Calculated properties

| formula | space group | system | theory | remark | result |
|---|---|---|---|---|---|
| Cd8Te7Se | F-43m, no. 216 | interstitial tellurium | r²SCAN+rVV10 with HSE06 band edges | - | transition level ε(0/1+) measured from the VBM 0.28 eV; transition level ε(0/1+) measured down from the CBM 1.11 eV |
| BaTeF6 | Fdd2, no. 43 | - | r2SCAN | signs depend on the cell's orientation | second harmonic generation (SHG) coefficient d33 -0.30 pm/V; second harmonic generation (SHG) coefficient d32 -0.26 pm/V; second harmonic generation (SHG) coefficient d31 0.05 pm/V |
| CuScS2 | C2/m | - | r2SCAN | - | constant-volume specific heat capacity at 298 K 0.525 J/(g K) |
| Ta2TiSe4 | C2/m, no. 12 | - | r2SCAN | - | elastic constant C46 8.5 GPa |
| BaNiCuSb2 | I-4m2 | 121Sb Mössbauer spectrum | r2SCAN | - | Sb isomer shift relative to InSb 0.69 mm/s; Sb quadrupole interaction eQV_zz -10.10 mm/s; electric field gradient (EFG) V_zz at antimony nuclei 23.0 ×10²¹ V/m²; asymmetry parameter of the electric field gradient at Sb 0.10 |
| Zr3Ge | P42/n, no. 86 | T = 600 K | r2SCAN | - | third- to second-order force ratio F_3/F_2 in percent at classical thermal displacements 20; % of heat-carrying phonon scattering from 4ph processes 8; percentage of κ_lat carried by phonon coherences 15 |
| 3C-SiC | F-43m, no. 216 | phosphorus–phosphorus defect pair (P_Si–P_Si) | HSE06 | shallow levels aren't counted | only thermodynamically stable charge state 2 e |
| LaMgPdZn2 | Imm2 | - | r2SCAN | metallic, and in good metals electrons carry most of the heat | Pugh's ratio B/G 3.47; P-wave velocity V_P 3.86 km/s; shear-wave speed c_s 1.76 km/s; mean acoustic wave velocity 1.98 km/s; Debye characteristic temperature 216 K; glass limit of κ_lat 0.55 W m-1 K-1 |
| CrSi2-type TaGe2 | - | - | r2SCAN | - | imaginary part of the dielectric constant due to interband transitions at 3 eV 27; imaginary part of the dielectric constant due to interband transitions at 5 eV 17 |
| GaYPr8 | P4/mmm, no. 123 | - | PBEsol | - | formation energy from the elements -0.10 eV per atom |
| Zr2MgC | R-3m, no. 166 | - | r2SCAN | - | nearest-neighbour Zr–C distance 2.29 angstrom; nearest-neighbour Mg–Zr distance 3.30 angstrom |
| Ce2I3Cl3 | P-6, no. 174 | - | r²SCAN+U | - | mean Bader basin volume V_Bader of Ce 20.6 Å³; mean Bader basin volume V_Bader of I 43.0 Å³; mean Bader basin volume V_Bader of Cl 27.1 Å³ |
| Al4CdAs4S | R3m, no. 160 | - | r2SCAN | - | G-modulus 38 GPa; Young's modulus of elasticity 97 GPa |
| Mg2TiTa2N6 | C2/m | - | HSE06 + spin-orbit coupling | - | carrier concentration n = p in the undoped material at 900 K 3.1e+15 per cm³ |
| Ba2Ag4SbAs3 | P-4m2 | 121Sb Mössbauer spectrum | r2SCAN | - | Sb isomer shift relative to InSb -1.65 mm/s; Sb quadrupole interaction eQV_zz 13.91 mm/s; electric field gradient (EFG) V_zz at antimony nuclei -31.7 ×10²¹ V/m²; asymmetry parameter of the electric field gradient at Sb 0.00 |
| MoNb2ZrN4 | P3m1, no. 156 | neutral vacancy on the nitrogen sublattice (next to 3 Mo and 3 Nb), 32-atom cell, μ_i = μ_i(pure element) | r2SCAN | - | formation enthalpy 1.46 eV |
| Sr3BiN(110)/Cs2TeCl6(110) stack | - | - | r²SCAN+rVV10 | - | work of interfacial separation 1.13 J/m^2; shortest interfacial contact distance 2.85 angstrom |
| Al2AgTa | P4/mmm, no. 123 | - | r2SCAN | - | nearest-neighbour Ag–Al distance 2.80 angstrom; nearest-neighbour Ta–Al distance 2.80 angstrom |
| Ga3Sc10Sb3 | P-62m, no. 189 | - | r2SCAN | - | G-modulus 58.3 GPa; Young's modulus of elasticity 141 GPa; Poisson's ratio (μ) 0.21; D_calc 4.85 g/cm3; bulk modulus −V(∂P/∂V) 78.7 GPa; elastic anisotropy (universal index) 0.06 |
| Sr3Al2Ge2 | Immm | - | r²SCAN + spin-orbit coupling | The undoped crystal's own electrons and holes change the coefficient by 10 μV/K or more up to 10²¹ per cm³ at 300 K, up to 10²¹ at 600 K and up to 10²¹ at 900 K, and the second set's often at heavier doping and lower temperature too. Those values, of which some even have their sign reversed, hang on the overlap, and on giving electrons and holes the same relaxation time. r2SCAN can close a real gap. HSE06 gives these bands no gap | Seebeck coefficient at zero doping and T = 300 K -2 uV/K; Seebeck coefficient at zero doping and T = 600 K -5 uV/K; Seebeck coefficient at zero doping and T = 900 K -8 uV/K |
| Y2Te3 | R-3m, no. 166 | zirconium incorporated on the yttrium sublattice, at the defect's most favorable μ limit | r²SCAN+rVV10 with HSE06 band edges | further charges may be stable | ΔE_f(q = +1) with the Fermi energy at the VBM -0.23 eV; ΔE_f(q = 0) with the Fermi energy at the VBM 0.96 eV; ΔE_f(q = -1) with the Fermi energy at the VBM 2.59 eV |
| CaSrAsI | R3m, no. 160 | - | r²SCAN+rVV10 shifted to the HSE06 gap | - | RI (long-wavelength limit) 2.37; high-frequency dielectric constant 5.60; refractive index at 589 nm 2.62; long-wavelength birefringence 0.009; birefringence at a wavelength of 589 nm 0.064; threshold energy for direct absorption of 1 per micrometer 2.43 eV |
| InAuMgCa | C2/m, no. 12 | - | r2SCAN | - | Drude plasma energy ħΩ_p 4.21 eV; Fermi velocity v_F (rms) 6.26 ×10⁵ m/s; ρλ 19.0 ×10⁻¹⁶ Ω m²; minimum plasma frequency 3.75 eV; maximum Drude plasma frequency 4.54 eV; resistivity–mean free path product along the best axis 16.9 ×10⁻¹⁶ Ω m² |
| RuAl(100) on BaZrO3(100) | - | - | r²SCAN+rVV10 with HSE06 band edges | this method failed a lab check: a barrier's change between two metals on one substrate | E_c − E_F at the interface 1.99 eV; E_F − E_v at the interface 2.69 eV |
| Pt3Ti3Ge2Si | P-62m, no. 189 | - | r2SCAN | doubtful: the average over energy may be far from the value at the Fermi level itself, and can even change the other way | density of states within about 0.4 eV of the Fermi energy 0.602 states/eV per atom |
| Pd3Y2Ge5 | Ibam, no. 72 | - | r2SCAN | - | formation energy from the elements -0.71 eV per atom |
| PtNiO4 | Cmmm, no. 65 | T = 300 K | r²SCAN+U | - | phonon frequency below which 50% of the heat is carried 105 1/cm; phonon frequency below which 90% of the heat is carried 206 1/cm |
| MnCsPO4 | Pna21, no. 33 | - | r²SCAN+U | - | mean Bader basin volume V_Bader of Cs 36.2 Å³; mean Bader basin volume V_Bader of Mn 12.5 Å³; mean Bader basin volume V_Bader of P 2.8 Å³; mean Bader basin volume V_Bader of O 17.4 Å³ |
| pyrite-type PdSe2 | - | molybdenum incorporated on the palladium sublattice, substituted fraction x = 1/8 | AM05 | doubtful: it includes the strain energy of another functional's geometry | substitution energy E_sub -0.22 eV |
| InTl2Cs3Cl6 | C2/m, no. 12 | - | r²SCAN+rVV10 | - | volume 36.4 Å^3/atom |
| K3Sr3P2Sb | P-62m | - | mBEEF | - | calculated energy band gap 0.95 eV |
| TlRb4Br5 | I4, no. 79 | - | PBEsol | - | bulk modulus K 15 GPa |